Q: What does r2SCAN meta-GGA give for Ca2LaRuO6 [Pc]?
A: The one-dimensional rms displacement of Ca atoms at 298 K is 0.084 angstrom, the one-dimensional rms displacement of La atoms at 298 K is 0.080 angstrom, the one-dimensional rms displacement of Ru atoms at 298 K is 0.058 angstrom and the one-dimensional rms displacement of O atoms at 298 K is 0.091 angstrom.